Q: What does DFT (r2SCAN) give for Ni₃In₇ (space group Im3̄m)?
A: The conventional cell volume is 775.6 Å³ and the number of formula units Z is 4.

Q: What does DFT (r2SCAN) give for In2Al2GaP4As (space group Imm2)?
A: The conventional cell volume is 457.3 Å³ and the number of formula units Z is 2.

Task: estimate the HSE06+D3 result for YAu3 (space group Pmmn).
Answer: conventional cell volume 149.9 Å³, number of formula units Z 2 and volume per atom 18.74 Å³

Task: estimate the DFT (PBEsol) result for Na₂TlPO₄ (space group I4̄2m).
Answer: conventional cell volume 231.0 Å³ and number of formula units Z 2

Q: What does PBE+D3(BJ) give for Na2Ga2SSe3 (space group P3m1)?
A: The conventional cell volume is 202.2 Å³, the number of atoms in the cell is 8 and the volume per atom is 25.28 Å³.

Q: What does DFT (PBEsol) give for ReNi₄ (space group I4/m)?
A: The conventional cell volume is 110.8 Å³ and the number of formula units Z is 2.

Q: What does r2SCAN+D3(BJ)-ATM give for BaGa₂Te₄ (space group P4/nbm)?
A: The conventional cell volume (14 atoms) is 489.6 Å³.

Task: estimate the DFT (r2SCAN) result for Ba3Al2HfO8 (space group P-3m1).
Answer: conventional cell volume 212.0 Å³ and number of atoms in the cell 14

Q: What does rVV10 give for V₂CAs₂ (space group C2/m)?
A: The conventional cell volume (Z = 2) is 153.2 Å³.

Q: What does rev-vdW-DF2 give for antifluorite sodium oxide?
A: The conventional cell volume is 170.1 Å³ and the number of atoms in the cell is 12.

Q: What does DFT (PBE) give for VC (space group P-6m2)?
A: The conventional cell volume is 18.63 Å³ and the number of atoms in the cell is 2.

Task: estimate the vdW-DF-cx result for delafossite silver indium oxide (space group R3̄m).
Answer: conventional cell volume (hexagonal axes) 180.8 Å³ and number of atoms in the cell 12

Task: estimate the MACE-MPA-0 (machine-learned potential) result for V₄Co₃Ni₅Sn₄ (space group P4̄3m).
Answer: conventional cell volume 220.1 Å³, number of atoms in the cell 16 and volume per atom 13.75 Å³

Task: estimate the DFT (PBE) result for CuMnSb (space group I4̄m2).
Answer: conventional cell volume 112.6 Å³ and number of formula units Z 2

Task: estimate the r2SCAN+rVV10 result for SrP3 (space group C2/m).
Answer: conventional cell volume (16 atoms) 350.7 Å³ and volume per atom 21.92 Å³

Q: What does DFT (PBE) give for MoRe3 (space group P63/mmc)?
A: The conventional cell volume is 121.7 Å³ and the number of atoms in the cell is 8.

Q: What does PET-OMat-S (machine-learned potential) give for hcp osmium?
A: The conventional cell volume is 28.72 Å³ and the number of atoms in the cell is 2.

Q: What does DFT (PBEsol) give for Cd₂HfTiO₆ (space group R3)?
A: The conventional cell volume (hexagonal axes, 30 atoms) is 356.4 Å³.

Q: What does DFT (PBEsol) give for In₄PAsSb₂ (space group Pm)?
A: The conventional cell volume is 244.1 Å³ and the number of formula units Z is 1.

Q: What does vdW-DF-cx give for TeSe₂ (space group C2)?
A: The conventional cell volume (6 atoms) is 164.5 Å³.

Q: What does hybrid DFT (HSE06) give for InB₃N₂Sb₂ (space group P4̄m2)?
A: The conventional cell volume (8 atoms) is 112.4 Å³.

Task: estimate the DFT (r2SCAN) result for La₂FeGaC (space group P4/mmm).
Answer: conventional cell volume (Z = 1) 109.2 Å³

Task: estimate the DFT (PBEsol) result for TiCoSi (space group Pnma).
Answer: conventional cell volume (12 atoms) 151.6 Å³

Task: estimate the DFT (r2SCAN) result for Mg₂NbN₃ (space group C2/c).
Answer: conventional cell volume (48 atoms) 498.2 Å³